Simulation summary

1. Ti5Ge3N [P63/mcm]: r2SCAN superconducting transition temperature for μ* = 0.10 0.66 K, superconducting transition temperature for μ* = 0.16 0.00 K
2. La3TiSb5 [P63/mcm]: r2SCAN superconducting transition temperature for μ* = 0.10 0.27 K, superconducting transition temperature for μ* = 0.16 0.00 K
3. Ba2Ru2As2N [C2/m]: r2SCAN superconducting transition temperature for μ* = 0.10 1.9 K, superconducting transition temperature for μ* = 0.16 0.48 K
4. Ti2Ta2In [I4/mmm]: PBEsol + SOC superconducting transition temperature for μ* = 0.10 2.0 K, superconducting transition temperature for μ* = 0.16 0.63 K
5. HfNi4As2 [P42/mnm]: r2SCAN superconducting transition temperature for μ* = 0.10 1.2 K, superconducting transition temperature for μ* = 0.16 0.25 K
6. MnP-type ZrTe [Pnma]: r2SCAN superconducting transition temperature for μ* = 0.10 0.00 K, superconducting transition temperature for μ* = 0.16 0.00 K
7. MgPt5P [P4/mmm]: r2SCAN superconducting transition temperature for μ* = 0.10 0.00 K, superconducting transition temperature for μ* = 0.16 0.00 K
8. Ca3Mg4Ga4 [Immm]: r2SCAN superconducting transition temperature for μ* = 0.10 0.86 K, superconducting transition temperature for μ* = 0.16 0.16 K
9. TaMoN [P4/nmm]: PBEsol + SOC superconducting transition temperature for μ* = 0.10 0.72 K, superconducting transition temperature for μ* = 0.16 0.00 K
10. BaIr2In9 [P6/mmm]: PBEsol + SOC superconducting transition temperature for μ* = 0.10 0.00 K, superconducting transition temperature for μ* = 0.16 0.00 K
11. Ti3SnC2 MAX phase: r2SCAN superconducting transition temperature for μ* = 0.10 0.00 K, superconducting transition temperature for μ* = 0.16 0.00 K
12. Y2NiZn [P21/m]: r2SCAN superconducting transition temperature for μ* = 0.10 2.0 K, superconducting transition temperature for μ* = 0.16 0.72 K